When Sc5AsTe4 (space group Immm) is calculated with DFT-PBEsol, the conventional cell volume is 470.2 Å³, the number of atoms in the cell is 20 and the volume per atom is 23.51 Å³.
We ran DFT-PBE on NbN (space group Fm-3m) and found that its unit cell volume is 86.29 Å³, its number of atoms in the cell is 8 and its volume per atom is 10.79 Å³.
We ran DFT-PBEsol on Ti₂Co₂In (space group P4/mbm) and found that its volume of the conventional unit cell (Z = 2) is 141.6 Å³ and its volume per atom is 14.16 Å³.
When MnCo₂ (space group Fd3̄m) is calculated with DFT (LDA), the cell volume is 266.1 Å³ and the number of formula units Z is 8.
We ran DFT-r2SCAN on PbSnPo₂ (space group R3̄m) and found that its volume of the conventional unit cell (hexagonal axes) is 429.5 Å³ and its number of formula units Z is 3.
We ran rev-vdW-DF2 on ordered GeS₀.₂₅Se₀.₅Te₀.₂₅ (space group Pm) and found that its conventional cell volume (8 atoms) is 193.1 Å³.
We ran PBE0 on LiSn2As2 (space group R-3m) and found that its unit cell volume (hexagonal axes, Z = 3) is 356.6 Å³.
When SnO₂ (space group I4̄) is calculated with vdW-DF2, the conventional cell volume is 603.1 Å³ and the number of atoms in the cell is 24.
We ran r2SCAN+rVV10 on K₂Na₃LiI₆ (space group C2/m) and found that its cell volume is 845.8 Å³ and its number of formula units Z is 2.
When La₃Rh₇B₂ (space group I4/mmm) is calculated with DFT-r2SCAN, the cell volume is 406.6 Å³, the number of atoms in the cell is 24 and the volume per atom is 16.94 Å³.
We ran rev-vdW-DF2 on GeSb2Te4 (space group I-4m2) and found that its unit cell volume is 445.1 Å³ and its number of formula units Z is 2.
When La₂NiAlO₆ (space group C2/m) is calculated with r2SCAN+U, the cell volume is 224.4 Å³ and the number of formula units Z is 2.
We ran DFT-r2SCAN on PtIrNi (space group P3m1) and found that its volume of the conventional unit cell (6 atoms) is 82.08 Å³.
We ran DFT (LDA) on chalcopyrite AuInTe₂ and found that its cell volume is 503.1 Å³ and its number of atoms in the cell is 16.
We ran DFT-r2SCAN on CdMn₃Se₂Te₂ (space group R3m) (remark: not the ground state) and found that its cell volume (hexagonal axes, 24 atoms) is 712.9 Å³.
When BaPbTi₂O₆ (space group I4mm) is calculated with SevenNet-0 (machine-learned potential), the unit cell volume (20 atoms) is 289.2 Å³.
When La2TiO5 (space group P21/c) is calculated with DFT-PBEsol, the volume of the unit cell is 489.3 Å³ and the number of atoms in the cell is 32.
When VMn₅C₃ (space group P2/m) is calculated with DFT-r2SCAN, the unit-cell volume (18 atoms) is 191.3 Å³ and the volume per atom is 10.63 Å³.
When LiRuO₃ (space group R3c) is calculated with DFT-r2SCAN, the cell volume V (hexagonal axes) is 293.7 Å³ and the number of formula units Z is 6.
We ran DFT-r2SCAN on Cs₂Ag₂SiC₃ (space group Pmm2) and found that its unit-cell volume is 270.7 Å³, its number of atoms in the cell is 8 and its volume per atom is 33.83 Å³.
We ran HSE12s on BaAgZnIn (space group R3m) and found that its unit cell volume (hexagonal axes, 12 atoms) is 352.6 Å³.
When ZrPt₂Cu (space group I4/mmm) is calculated with vdW-DF3-opt2, the cell volume V is 124.9 Å³ and the number of formula units Z is 2.
When Sc₂RuPt (space group Fm3̄m) is calculated with DFT-r2SCAN, the unit cell volume (Z = 4) is 268.8 Å³.
When Ge₃Hf₃N₈ (space group Pm) is calculated with DFT-PBEsol, the cell volume is 200.9 Å³ and the number of atoms in the cell is 14.